Calculated properties

According to HSE, Rb2VTeSe2 (space group C2/m) has a calculated bandgap energy of 1.9 eV.
At the r²SCAN level, Sc8InAl2 (space group #71) shows a maximum sphere-projected spin moment of 0.51 μ_B.
According to LDA, Au5SiSb (space group P4/mmm) has a volume of 18 Å3/atom.
According to LDA, Ta2CS2 (space group #166) has a shear modulus G of 53 GPa and an E of 130 GPa.